First-principles data

| formula | space group | system | functional | remark | result |
|---|---|---|---|---|---|
| Cu$_{3}$Ni$_{9}$Ta$_{4}$ | Pmm2 | - | r2SCAN meta-GGA | - | interband contribution to ε$_{2}$ at 3 eV 22; interband contribution to ε$_{2}$ at 5 eV 11 |
| Ba$_{2}$CuGa$_{7}$ | P4mm | - | r2SCAN meta-GGA | - | elastic stiffness constant C$_{11}$ 94.8 GPa; elastic stiffness constant C$_{12}$ 29.4 GPa; elastic stiffness constant C$_{13}$ 41.5 GPa; elastic stiffness constant C$_{33}$ 90.8 GPa; elastic stiffness constant C$_{44}$ 38.2 GPa; elastic stiffness constant C$_{66}$ 35.3 GPa |
| LaO$_{4}$SrV | I4mm | - | HISS | doubtful | calculated bandgap 2.27 eV |
| Sc8Sb3PTe4 | R-3m | - | r2SCAN meta-GGA | - | interband contribution to ε$_{2}$ at 0.5 eV 11; interband contribution to ε$_{2}$ at 0.75 eV 9.0; interband contribution to ε$_{2}$ at 1 eV 8.0; interband contribution to ε$_{2}$ at 1.25 eV 10; interband contribution to ε$_{2}$ at 1.5 eV 10; interband contribution to ε$_{2}$ at 2 eV 9.5 |
| GaIn$_{4}$MgO$_{8}$ | R3m | - | r2SCAN meta-GGA | - | cell volume per atom 12.9 A^3/atom |
| HgTe | Pnma | - | r2SCAN+D3(BJ) | - | largest normal-mode wavenumber at the simulation cell's Brillouin-zone center 153.7 cm⁻¹ |
| AgRbS$_{3}$ (0 0 1) | C2/c | 14.0 Å thick layer | HISS | - | calculated bandgap 3.00 eV |
| andalusite-type Al$_{2}$GeO$_{5}$ | - | conduction-band electrons | HSE06 with spin–orbit coupling | - | thermopower at 600 K for a doping level of 1e+18 cm⁻³ -471 μV K⁻¹; thermopower at 600 K for a doping level of 1e+19 cm⁻³ -276 μV K⁻¹; thermopower at 600 K for a doping level of 1e+20 cm⁻³ -108 μV K⁻¹ |
| MgNiO$_{8}$P$_{2}$Sr | P$\bar{1}$ | at 600 kelvin | r2SCAN+U | - | median MFP of heat-carrying phonons 11 nm; median speed of heat-carrying phonons 3.3 km/s; median phonon lifetime (heat-carrying modes) 3.1 ps |
| Cu$_{3}$Mo$_{4}$ | Fmmm | - | HSE06 hybrid DFT | - | cell volume per atom 13.9 A^3/atom |
| CoSe$_{2}$Te | P2$_{1}$/m | at 300 kelvin | r2SCAN+rVV10 | - | 50% quantile of the κ$_{L}$-weighted phonon frequency distribution 45 cm⁻¹; 90% quantile of the κ$_{L}$-weighted phonon frequency distribution 144 cm⁻¹ |
| NiPd$_{2}$Y$_{8}$ | C2/m | - | r2SCAN meta-GGA | - | modulus of rigidity 22.2 GPa; Young's modulus E 58.7 GPa; Poisson's ratio σ 0.32; mass density 5.68 g cm⁻³; bulk modulus (K) 55.1 GPa; universal anisotropy factor A$_{U}$ 0.64 |
| IrNi$_{2}$Ru$_{2}$ | P2$_{1}$/m | - | r2SCAN meta-GGA | - | 400–700 nm absorption cross section per volume of a sphere in water in the small-particle limit 7.0 μm²/μm³; 700–1350 nm absorption cross section per volume of a sphere in water in the small-particle limit 2.2 μm²/μm³ |
| F$_{6}$H$_{2}$Mn | C2/c | - | r2SCAN+U+rVV10 | - | saturation magnetization 0.37 T |
| N$_{3}$VZr$_{2}$ | Immm | +1% uniaxial strain parallel to [100] | DFT-LDA | - | magnetization M 0.00 μ_B/atom |
| KMgSb | P4/nmm | at 600 kelvin | r2SCAN+rVV10 | - | lattice thermal conductivity κ$_{L}$ in the a direction 2.5 W m-1 K-1; lattice thermal conductivity along the b axis 2.5 W m-1 K-1; κ$_{lat}$ (c axis) 0.90 W m-1 K-1 |
| MgSc2S4 | Pbam | - | r2SCAN meta-GGA | - | magnetization M 0.00 μ_B/atom |
| BaC$_{2}$O$_{6}$Zn | R$\bar{3}$ | - | r2SCAN meta-GGA | - | oxygen 2p occupation number per atom 4.9; band center ε_2p − E$_{VBM}$ of occupied O states -3.08 eV |
| ordered Zr$_{0.5}$Ti$_{0.5}$N | C2 | - | r2SCAN meta-GGA | - | N(E) within ~0.4 eV of E$_{F}$ 0.404 states/eV per atom |
| Fe$_{4}$HfTa | F$\bar{4}$3m | - | r2SCAN meta-GGA | - | Hf-5d N(E$_{F}$) per eV per Hf atom 0.45; Ta-5d N(E$_{F}$) per eV per Ta atom 0.78; Fe-3d N(E$_{F}$) per eV per Fe atom 0.45 |
| F$_{6}$WZn | R$\bar{3}$ | - | r2SCAN+U | - | ab-plane effective electron mass 37 m0; electron effective mass m$_{e}$* along the c direction 14 m0 |
| VHBr4 | C2/c | - | r2SCAN+U+rVV10 | - | Curie point temperature 11 K; mean-field ordering temperature 77 K; T$_{CW}$ 77 K; magnon bandwidth W 41 meV |
| ordered Cd$_{0.6}$Zn$_{0.4}$S$_{0.8}$Te$_{0.2}$ | R3m | - | r2SCAN meta-GGA | - | cell volume per atom 24.8 A^3/atom |
| CoGdSi$_{2}$ | Cmcm | - | r2SCAN meta-GGA | metallic, and in good metals electrons carry most of the heat | bulk-to-shear modulus ratio 1.91; longitudinal wave speed c$_{L}$ 5.62 km/s; shear sound velocity 3.12 km/s; average speed of sound 3.47 km/s; T$_{D}$ 408 K; lower limit of lattice thermal conductivity 1.0 W m-1 K-1 |